{"formula": "AmCo₂", "sg": "I4₁/amd", "xc": "DFT-r2SCAN", "unit cell volume (12 atoms) [Å³]": 189.6}
{"formula": "KSr3Zn2", "sg": "P4mm", "xc": "optB88-vdW", "conventional cell volume (6 atoms) [Å³]": 230.8}
{"formula": "Ra₄AcThMo₂O₁₂", "sg": "Cc", "xc": "DFT-HSE06", "unit cell volume [Å³]": 1365, "number of atoms in the cell": 80}
{"formula": "Y₈Co₃IrPd₂", "sg": "Pm", "xc": "DFT-r2SCAN", "unit cell volume (Z = 1) [Å³]": 307.6}
{"formula": "TbDyS₂Cl₂", "sg": "Pmm2", "xc": "r2SCAN+rVV10", "volume of the unit cell [Å³]": 158.8, "number of atoms in the cell": 6}
{"formula": "Co₄Al₃Si", "sg": "Im3̄m", "xc": "PET-OMat-S (machine-learned potential)", "unit-cell volume (Z = 2) [Å³]": 181.1}
{"formula": "HfTiO4", "sg": "P212121", "xc": "DFT-PBEsol", "cell volume V (24 atoms) [Å³]": 282.5}
{"formula": "Ba₄CaTe₅", "sg": "I4/mmm", "xc": "PET-OMat-S (machine-learned potential)", "volume of the unit cell [Å³]": 849.1, "number of formula units Z": 2}
{"formula": "LiSr₂AuO₄", "sg": "P4/mmm", "xc": "vdW-DF2", "volume of the conventional unit cell [Å³]": 120.4, "number of atoms in the cell": 8, "volume per atom [Å³]": 15.06}
{"formula": "Zn₂GaO₃(NO₃)", "sg": "Cmc2₁", "xc": "r2SCAN+rVV10", "cell volume [Å³]": 924.0, "number of formula units Z": 8, "volume per atom [Å³]": 11.55}
{"formula": "PbSnHf₂O₆", "sg": "P4/mmm", "xc": "DFT-PBE", "cell volume (Z = 1) [Å³]": 140.7}
{"formula": "TaTiMoRh", "sg": "P4mm", "xc": "DFT-HSE06", "volume of the conventional unit cell (Z = 1) [Å³]": 62.53}
{"formula": "HfNb₃O₈", "sg": "C2/m", "xc": "DFT-r2SCAN", "volume of the unit cell [Å³]": 287.8, "number of atoms in the cell": 24}
{"formula": "K₂TaCl₆", "sg": "I4/mmm", "xc": "r2SCAN+rVV10", "cell volume V (Z = 2) [Å³]": 472.5, "volume per atom [Å³]": 26.25}
{"formula": "SrPdAgAs₂", "sg": "P4/nmm", "xc": "DFT-r2SCAN", "unit cell volume [Å³]": 210.5, "number of atoms in the cell": 10}
{"formula": "NaYOsH₆", "sg": "F4̄3m", "xc": "DFT-r2SCAN", "unit cell volume [Å³]": 347.2, "number of atoms in the cell": 36}